| crystal | symmetry | case | functional | remark | result |
|---|---|---|---|---|---|
| trigonal lead zinc telluride PbZn₅Te₆ | P3m1, no. 156 | - | HSE06@PBE | - | calculated band gap 1.16 eV |
| tetragonal HfLa₂N₂Se₂ | I4/mmm, no. 139 | p-type carriers | HSE06 + SOC | - | highest power factor over relaxation time (300 K) 4.5 ×10¹⁰ W/(m K² s); highest power factor over relaxation time (600 K) 13 ×10¹⁰ W/(m K² s); highest power factor over relaxation time (900 K) 24 ×10¹⁰ W/(m K² s) |
| orthorhombic tantalum rhodium phosphide TaRhP | Pnma, no. 62 | - | DFT (r2SCAN) | - | interband ε2 (3 eV) 18; interband ε2 (5 eV) 10 |
| C13H18BF4NO2 | P21 | - | r2SCAN+rVV10 | - | electrons per atom (filled shells, C 2p) 2.8; band centre from the valence band top (filled shells, C 2p) -4.23 eV; electrons per atom (filled shells, H 1s) 0.6; band centre from the valence band top (filled shells, H 1s) -5.10 eV; electrons per atom (filled shells, B 2p) 0.8; band centre from the valence band top (filled shells, B 2p) -6.61 eV |
| rhombohedral intermetallic NiAg₂In₄ | R-3m, no. 166 | - | PBEsol+DMFT | - | largest lasting moment of a d shell in the paramagnet 0.042 μB; largest instantaneous moment of a d shell 0.958 μB; mass enhancement of the quasiparticles 1.076 |
| tetragonal calcium tin selenide CaSnSe₂ | P4/mmm, no. 123 | - | PET-MAD-S 1.6+D3(BJ) (machine-learned potential) | - | bulk modulus 55 GPa |
| (0001)-oriented hexagonal hafnium tin carbide Hf₆Sn₃C₄ surface | P6₃/mmc, no. 194 | - | DFT (r2SCAN) | - | work function 5.15 eV |
| K₀.₅Ag₀.₅Ta₀.₇₅Nb₀.₂₅O₃/LaScO₃ heterojunction, coherently strained to (001)-oriented GdScO₃ | - | - | a dielectric-dependent hybrid + SOC | this method failed a lab check: barrier for electrons | electron barrier from the first layer into the second 2.725 eV |